Within DFT (r2SCAN), ZnCu2O4 (No. 227) is found to have a net magnetic moment of 0.6 μB per atom.
A (103)-oriented surface of Sc3SeS2 (No. 71) was studied in DFT (r2SCAN), where its work function equals 2.9 eV.
Cd2Cu9Ca (No. 127) was studied in DFT (r2SCAN), where its colour CIELAB (L*) equals 85, its colour CIELAB (a*) equals 6 and its colour CIELAB (C*) equals 7.
Within r2SCAN+rVV10, the hexagonal ZnO(10-10)/6H SiC(0001)B interface is found to have a work of separation of 3.59 J/m², a shortest distance across of 1.66 Å and an interface dipole of -0.78 eV.